Simulation summary

Task: estimate the PBEsol result for orthorhombic GaIn$_{3}$Pd$_{8}$Sr$_{4}$ (#42).
Answer: cell volume V 1453 Å³ and number of formula units Z 4